{"formula": "Sn2VO3(BO3)", "sg": "P21", "xc": "r2SCAN+rVV10", "volume of the conventional unit cell (20 atoms) [Å³]": 319.0, "volume per atom [Å³]": 15.95}
{"formula": "CaNiSiN", "sg": "P4/nmm", "xc": "r2SCAN", "volume of the conventional unit cell [Å³]": 111.3, "number of atoms in the cell": 8}
{"formula": "BaLaAuGa", "sg": "F-43m", "xc": "PET-OMat-S (machine-learned potential)", "volume of the conventional unit cell (Z = 4) [Å³]": 481.5}
{"formula": "BiSb3Se2Te4", "sg": "Cm", "xc": "MACE-MPA-0+D3(BJ) (machine-learned potential)", "volume of the conventional unit cell [Å³]": 609.6, "number of atoms in the cell": 20}
{"formula": "Hf4Fe3Ir", "sg": "P4/mmm", "xc": "PBEsol", "volume of the conventional unit cell (Z = 1) [Å³]": 123.9, "volume per atom [Å³]": 15.48}
{"formula": "PbGeSi2O8", "sg": "P3m1", "xc": "PBEsol", "volume of the conventional unit cell (Z = 1) [Å³]": 250.0}
{"formula": "Ta2MoGa", "sg": "P4/mmm", "xc": "r2SCAN+SOC", "volume of the conventional unit cell (4 atoms) [Å³]": 66.05}
{"formula": "SrNiF6", "sg": "R-3m", "xc": "vdW-DF2", "volume of the conventional unit cell (hexagonal axes) [Å³]": 310.1, "number of formula units Z": 3, "volume per atom [Å³]": 12.92}
{"formula": "MgAlSiN3", "sg": "P21", "xc": "HSE06", "volume of the conventional unit cell [Å³]": 126.0, "number of atoms in the cell": 12}
{"formula": "Cd2MnSbO6", "sg": "C2/m", "xc": "r2SCAN+U", "volume of the conventional unit cell [Å³]": 234.4, "number of formula units Z": 2}
{"formula": "Sr2LuReO6", "sg": "P-1", "xc": "r2SCAN", "volume of the conventional unit cell (Z = 1) [Å³]": 134.9, "volume per atom [Å³]": 13.49}
{"formula": "RbNa2Tl3I6", "sg": "C2/m", "xc": "PBEsol", "volume of the conventional unit cell [Å³]": 947.0, "number of atoms in the cell": 24, "volume per atom [Å³]": 39.46}